Calculated properties

We ran DFT (r2SCAN) on Y5MgAg6 [Immm] and found that its ⟨q_Bader⟩(Y) is 1.60 e, its ⟨q_Bader⟩(Mg) is 1.46 e and its ⟨q_Bader⟩(Ag) is -1.57 e.

We ran hybrid DFT (HSE06) on Ge2SeO3 [P2_1] and found that its cell volume per atom is 18.9 Å3/atom.

When Ba2Ga3Al [Fmmm] is calculated with DFT (r2SCAN), the Bader volume averaged over Ba sites is 30.2 Å^3, the Bader volume averaged over Ga sites is 31.4 Å^3 and the Bader volume averaged over Al sites is 22.3 Å^3.

We ran DFT (r2SCAN) on TeSe [P4/nmm] and found that its cell volume per atom is 32.2 Å3/atom.

We ran DFT (r2SCAN) on Gd2Co2Al [Immm] and found that its first-neighbor distance r(Co–Co) is 2.30 Å, its distance between the nearest cobalt and aluminum atoms is 2.57 Å and its distance between the nearest gadolinium and cobalt atoms is 2.96 Å.

We ran DFT (r2SCAN) on EuCN2 [Pnma] and found that its magnetic moment on the europium atom is 6.74 μ_B.

We ran DFT (r2SCAN) on Zr3InCN [P-3m1] and found that its ρλ product along the least favorable axis is 83.3 ×10⁻¹⁶ Ω m².

We ran r2SCAN+SOC on electrons as charge carriers in CuScS2 [P3m1] (remark: The undoped crystal's own electrons and holes change the coefficient by 10 μV/K or more up to 10¹⁸ per cm³ at 900 K, and the second set's often at heavier doping and lower temperature too. Those values hang on the gap, and on giving electrons and holes the same relaxation time. r2SCAN usually makes a gap too narrow. HSE06 gives these bands a gap of 1.89 eV) and found that its Seebeck coefficient (1e+18 cm⁻³ doping, 600 K) is -692 μV K⁻¹, its Seebeck coefficient (1e+19 cm⁻³ doping, 600 K) is -494 μV K⁻¹, its Seebeck coefficient (1e+20 cm⁻³ doping, 600 K) is -299 μV K⁻¹ and its Seebeck coefficient (1e+21 cm⁻³ doping, 600 K) is -133 μV K⁻¹.

We ran r2SCAN+U on Ag3Ni2F7 [I4/mmm] and found that its rate of change of the band gap with pressure is -3.5 meV/GPa, its calculated volumetric deformation potential of the energy gap is 0.31 eV, its calculated direct-gap volume deformation potential a_V is 0.15 eV, its logarithmic derivative of the magnetic moment with respect to volume is 0.05 and its K is 90.8 GPa.

We ran DFT (r2SCAN) on Hf3Cu2 [I4/mmm] and found that its occupation n_5d per Hf atom is 3.1, its E_F-referenced center of mass of the occupied Hf 5d partial DOS is -1.79 eV, its occupation n_3d per Cu atom is 9.7 and its E_F-referenced center of mass of the occupied Cu 3d partial DOS is -3.55 eV.

When AuInTe4 [C2/m] is calculated with DFT (r2SCAN) (remark: without LO-TO splitting), the highest optical phonon frequency at Γ is 178 cm^-1.

When KPrSeS [R3m] is calculated with r2SCAN+rVV10, the m_e* (DOS) is 1.4 m0, the 300 K effective density of conduction-band states N_C is 4e+19 cm⁻³, the CB1–CB2 separation is 2.31 eV, the hole effective mass m_p* is 0.86 m0, the DOS effective mass m*_DOS (holes) is 1.6 m0 and the VB effective density of states at room temperature is 5.1e+19 cm⁻³.